First-principles data

Mo<sub>4</sub>Pt<sub>3</sub>Rh (#35) was studied in r2SCAN meta-GGA, where its E<sub>f</sub> equals -0.33 eV/atom.

Within r²SCAN+rVV10, Sn<sub>5</sub>S<sub>7</sub> (#164) (under biaxial strain of -1.6% in the (0001) plane) is found to have an average DOS within approximately ±0.4 eV of the Fermi level of 0.353 states/eV per atom and an average in-plane stress (tensile positive) of -1.770 GPa.

Within EV93, C<sub>4</sub>H<sub>9</sub>N<sub>7</sub> (#11) (at 4 GPa) (remark: doubtful) is found to have an effective mass of electrons of 3.21 mₑ.

Within r2SCAN meta-GGA, AgSbTeO<sub>6</sub> (#163) is found to have a mean on-site interatomic force constant (IFC) for Ag of 40 N/m, a mean on-site interatomic force constant (IFC) for Sb of 569 N/m, a mean on-site interatomic force constant (IFC) for Te of 705 N/m and a mean on-site interatomic force constant (IFC) for O of 234 N/m.

La<sub>2</sub>GeMoO<sub>8</sub> (#82) was studied in r2SCAN meta-GGA, where its largest linear electro-optic coefficient equals 4.03 pm/V, its maximum electro-optic figure of merit n³r equals 35.6 pm/V and its max. EO figure of merit n³r/ε<sub>r</sub> (ε<sub>r</sub> parallel to the field) equals 2.16 pm/V.

silicon(111) with a La<sub>5</sub>Si<sub>3</sub> overlayer, with S segregated at the interface was studied in r2SCAN meta-GGA, where its interface energy E<sub>int</sub> equals -0.87 J/m^2.

Zn2MnPd2O8 (C2/m) (at 300 K) was studied in r2SCAN meta-GGA, where its cubic anharmonicity of the forces at classical thermal amplitudes as a percentage of the harmonic term equals 14, its Γ<sub>4ph</sub> as a percentage of Γ<sub>total</sub> for heat-carrying phonons equals 10 and its percentage contribution of tunneling to thermal conductivity equals 3.

Within r2SCAN meta-GGA, AuBa4N (Cmcm, orthorhombic) is found to have a resistivity–mean free path product along the worst axis of 60.3 ×10⁻¹⁶ Ω m².